First-principles data

* In2CuAgNi2 in P-6m2: PET-OMat-S (machine-learned potential) cell volume V (Z = 1) 94.95 Å³
* YReNi4 in F-43m: r2SCAN unit cell volume (Z = 4) 324.5 Å³
* Sr2Ca2AsBiO in I4mm: PBEsol volume of the unit cell 365.6 Å³, number of atoms in the cell 14, volume per atom 26.11 Å³
* Cd2AuGaSe4 in I-42m: r²SCAN+rVV10 unit cell volume (Z = 2) 419.0 Å³
* UScCl6 in C2/m: r²SCAN+rVV10 unit cell volume 441.1 Å³, number of formula units Z 2
* In4GeTe4 in P-3m1: r²SCAN+rVV10 conventional cell volume (Z = 2) 615.6 Å³, volume per atom 34.20 Å³
* cooperite (PtS): r²SCANh unit-cell volume 74.24 Å³, number of formula units Z 2
* SnO in Cmcm: r²SCAN+rVV10 unit-cell volume (Z = 4) 144.2 Å³, volume per atom 18.03 Å³
* TiSiC2 in P3m1: PBEsol cell volume (Z = 3) 139.4 Å³, volume per atom 11.61 Å³
* SnBiSe3 in R-3: PET-OMAD-S+D3(BJ) (machine-learned potential) volume of the unit cell (hexagonal axes, Z = 6) 794.7 Å³, volume per atom 26.49 Å³
* AlNb2C MAX phase in P63/mmc: r2SCAN cell volume 116.2 Å³, number of atoms in the cell 8
* TaN in P63/mmc: PBE unit cell volume 42.94 Å³, number of atoms in the cell 4
* GaPdZr in P-6m2: r2SCAN conventional cell volume (3 atoms) 52.08 Å³
* SnGeCSe in R3m: PBE+D3(BJ) conventional cell volume (hexagonal axes) 267.7 Å³, number of atoms in the cell 12, volume per atom 22.31 Å³
* BaW6O18 in P6mm: PBEsol volume of the conventional unit cell 363.0 Å³, number of formula units Z 1
* ZrIrAuAl in F-43m: LDA unit cell volume (16 atoms) 263.5 Å³